Calculated properties

According to r²SCAN, rhombohedral Zr2Au2Zn15 (space group R-3m) has a mean Bader effective charge Q_B of Zr of 1.51 e, a mean Bader effective charge Q_B of Au of -0.90 e and a mean Bader effective charge Q_B of Zn of -0.08 e.

At the r²SCAN level, tetragonal MgRhZn2 (space group I4/mmm) shows a mean Bader effective charge Q_B of Mg of 1.60 e, a mean Bader effective charge Q_B of Rh of -1.31 e and a mean Bader effective charge Q_B of Zn of -0.14 e.

At the r²SCAN level, tetragonal TiCu5Sn2 (space group P4/mmm) shows a mean Bader effective charge Q_B of Ti of 1.25 e, a mean Bader effective charge Q_B of Cu of -0.24 e and a mean Bader effective charge Q_B of Sn of -0.04 e.

According to r2SCAN+rVV10, monoclinic ordered La3PTe0.5Se1.5 (space group C2/m) has a mean Bader effective charge Q_B of La of 1.59 e, a mean Bader effective charge Q_B of P of -1.90 e, a mean Bader effective charge Q_B of Te of -1.37 e and a mean Bader effective charge Q_B of Se of -1.46 e.

At the r²SCAN level, hexagonal HfNbNi6 (space group P-6m2) shows a mean Bader effective charge Q_B of Hf of 1.64 e, a mean Bader effective charge Q_B of Nb of 1.30 e and a mean Bader effective charge Q_B of Ni of -0.49 e.

According to r²SCAN, monoclinic ScCu3Ge2 (space group C2/m) has a mean Bader effective charge Q_B of Sc of 1.57 e, a mean Bader effective charge Q_B of Cu of -0.15 e and a mean Bader effective charge Q_B of Ge of -0.57 e.

According to r2SCAN+rVV10, trigonal Ni2SnTe3 (space group P-3m1) has a mean Bader effective charge Q_B of Ni of -0.08 e, a mean Bader effective charge Q_B of Sn of 0.52 e and a mean Bader effective charge Q_B of Te of -0.12 e.

According to r²SCAN, tetragonal Y2Ir4AlSn3 (space group P-4m2) has a mean Bader effective charge Q_B of Y of 1.84 e, a mean Bader effective charge Q_B of Ir of -1.72 e, a mean Bader effective charge Q_B of Al of 1.85 e and a mean Bader effective charge Q_B of Sn of 0.45 e.